{"formula": "Ga2CoFe", "sg": "No. 123", "xc": "r2SCAN meta-GGA", "V_zz(Fe) [×10²¹ V/m²]": 1.02, "iron electric field gradient (EFG) asymmetry parameter": 0.00, "V_zz(Co) [×10²¹ V/m²]": -1.96, "cobalt electric field gradient (EFG) asymmetry parameter": 0.00, "Co quadrupolar coupling constant C_Q (absolute value) [MHz]": 20.0, "highest zero-field quadrupole resonance frequency of the Co nuclei [MHz]": 4.28}
{"formula": "C49-TiSi2 on CdS(10-10)", "xc": "r²SCAN with HSE06 band edges", "remark": "this method failed a lab check: a barrier's change between two contacts on one III–V crystal; this method failed a lab check: a barrier's change between two nitrides or other such compounds on Si or Ge", "n-type Schottky barrier height [eV]": 0.08, "p-type Schottky barrier height [eV]": 2.08}
{"formula": "C2H2N4O2", "sg": "No. 14", "xc": "r²SCAN+rVV10", "calculated lowest direct bandgap [eV]": 2.98}
{"formula": "W2FeLiO8", "sg": "No. 15", "xc": "r²SCAN+U", "C11 [GPa]": 197, "C12 [GPa]": 74.2, "C13 [GPa]": 75.0, "C22 [GPa]": 185, "C23 [GPa]": 75.8, "C33 [GPa]": 255}
{"formula": "SrSn(AsO4)2", "sg": "C2/m", "xc": "HSE06 hybrid DFT", "calculated lowest direct bandgap [eV]": 4.76, "calculated band gap including spin-orbit coupling [eV]": 4.63, "calculated direct gap E_g,dir with spin-orbit coupling included [eV]": 4.76}
{"formula": "Zn3Cs2S4", "sg": "No. 72", "xc": "r²SCAN+rVV10", "S quadrupolar coupling constant C_Q (absolute value) [MHz]": 6.43, "highest zero-field quadrupole resonance frequency of the S nuclei [MHz]": 3.46}
{"formula": "Bi2O2Se", "sg": "No. 139", "case": "neutral selenium vacancy, Se-rich", "xc": "r2SCAN meta-GGA", "defect formation enthalpy ΔH_f [eV]": 1.8}
{"formula": "BeAg2GeS4", "sg": "No. 82", "case": "hole-type charge carriers", "xc": "r²SCAN + SOC", "peak thermoelectric power factor per relaxation time at 300 K [×10¹⁰ W/(m K² s)]": 38, "peak thermoelectric power factor per relaxation time at 600 K [×10¹⁰ W/(m K² s)]": 54, "peak thermoelectric power factor per relaxation time at 900 K [×10¹⁰ W/(m K² s)]": 57}
{"formula": "GaTi4C3", "sg": "No. 194", "xc": "r²SCAN+DMFT at 600 K with a fixed double counting", "minimum of the magnetic-ion character at the VBM and at the CBM (DMFT, 0 if gapless or if the gap is set by a wide band) [%]": 0.00}
{"formula": "IrNi", "sg": "No. 123", "xc": "r2SCAN meta-GGA", "density of states at the Fermi level with spin-orbit coupling [per eV per atom]": 0.91, "cohesive energy with SOC [eV/atom]": 5.44}
{"formula": "PbPdI6", "sg": "No. 166", "case": "+0.75% biaxial strain in the (0001) plane", "xc": "r2SCAN meta-GGA", "strain perpendicular to the (0001) plane [%]": -0.379}
{"formula": "CoTaY", "sg": "No. 129", "xc": "r2SCAN meta-GGA", "unscreened plasma energy of the conduction electrons [eV]": 3.82, "smallest principal value of unscreened ħω_p [eV]": 2.87, "ħω of the lowest plasmon [eV]": 15.25, "solar absorptance at zero transmittance [%]": 49, "daylight transmission at 10 nm thickness [%]": 25, "width of the photon-energy range with hyperbolic dispersion [eV]": 0.00}